Computed values

Formula & Symmetry & Method & v$_{t}$ (polycrystal) [km s⁻¹] & θ$_{D}$ from the mean sound velocity [K] \\
\hline
Na$_{4}$Mg$_{3}$ZnAs$_{4}$ & I-42m & PBEsol & 2.571 & 303.2 \\